Computed values

* triclinic Li7Nb12O24 (P-1, No. 2): r²SCAN unit cell volume 468.3 Å³, number of atoms in the cell 43
* tetragonal AuBiOSe (P4/nmm, No. 129): HSE unit cell volume 150.8 Å³, number of formula units Z 2